[r2SCAN] Ta₁₂WO₃₃ [C2]: electron mass (along b) = 0.43 m_e, electron mass (at 9° from the normal to the ab plane) = 1.1 m_e, electron mass (at 9° from a) = 1.9 m_e
[r2SCAN] TiFeGe [I4/mmm]: states at the Fermi level per eV per atom of its element (Ti 3d) = 0.85, states at the Fermi level per eV per atom of its element (Fe 3d) = 0.55, states at the Fermi level per eV per atom of its element (Ge 4s) = 0.010, states at the Fermi level per eV per atom of its element (Ge 4p) = 0.12